Simulation summary

At the r²SCAN+rVV10 level, CuAsSe2 in Pnma shows a mdh* of 1.5 m_0, a VB effective density of states at 300 K of 4.4e+19 cm⁻³ and an energy separation between the two highest valence bands of 0.00 eV.
According to r²SCAN+rVV10, ZrGeTe3Se in Cmc21 has a mdh* of 0.63 m_0, a VB effective density of states at 300 K of 1.3e+19 cm⁻³ and an energy separation between the two highest valence bands of 0.25 eV.
According to r²SCAN+rVV10, Hg(BF4)Cl in C2/m has a mdh* of 5.4 m_0, a VB effective density of states at 300 K of 3.2e+20 cm⁻³ and an energy separation between the two highest valence bands of 0.18 eV.
At the r²SCAN+rVV10 level, C12H10O12Pb3 in C2/c shows a mdh* of 14 m_0, a VB effective density of states at 300 K of 1.3e+21 cm⁻³ and an energy separation between the two highest valence bands of 0.00 eV.
According to r²SCAN+rVV10, the bismuth selenide BiSe2 in C2/m has a mdh* of 0.66 m_0, a VB effective density of states at 300 K of 1.3e+19 cm⁻³ and an energy separation between the two highest valence bands of 0.10 eV.
According to r²SCAN+rVV10, the cadmium zinc bromide Cd5ZnBr12 in C2/m has a mdh* of 9.8 m_0, a VB effective density of states at 300 K of 7.7e+20 cm⁻³ and an energy separation between the two highest valence bands of 0.00 eV.
At the r²SCAN+rVV10 level, NbS2BrCl in P-1 shows a mdh* of 4.7 m_0, a VB effective density of states at 300 K of 2.6e+20 cm⁻³ and an energy separation between the two highest valence bands of 0.80 eV.
According to r²SCAN+rVV10, the gold tin fluoride Au2SnF8 in P-1 has a mdh* of 20 m_0, a VB effective density of states at 300 K of 2.2e+21 cm⁻³ and an energy separation between the two highest valence bands of 0.01 eV.
At the r²SCAN+rVV10 level, the calcium magnesium chloride CaMg5Cl12 in C2/m shows a mdh* of 2.8 m_0, a VB effective density of states at 300 K of 1.2e+20 cm⁻³ and an energy separation between the two highest valence bands of 0.23 eV.
At the r²SCAN+rVV10 level, the cadmium neptunium chloride CdNpCl6 in C2/m shows a mdh* of 13 m_0, a VB effective density of states at 300 K of 1.2e+21 cm⁻³ and a VB1–VB2 splitting in the spin channel of the VBM of 0.00 eV.
At the r²SCAN+rVV10 level, CdS6I2 in C2/m shows a mdh* of 7.0 m_0, a VB effective density of states at 300 K of 4.7e+20 cm⁻³ and an energy separation between the two highest valence bands of 0.21 eV.
At the r²SCAN+U+rVV10 level, the gold titanium fluoride AuTiF6 in C2/m shows a mdh* of 14 m_0, a VB effective density of states at 300 K of 1.4e+21 cm⁻³ and a VB1–VB2 splitting in the spin channel of the VBM of 0.53 eV.